{"compound": "Be4TeSe3", "space_group": "I-42m", "method": "r2SCAN+rVV10", "total spin moment per formula unit [μB]": 0.00}
{"compound": "SnGa3Co4", "space_group": "R-3m", "method": "DFT (PBEsol)", "remark": "other calculations of this phase find no net moment", "magnetic moment [μB per formula unit]": 1.71}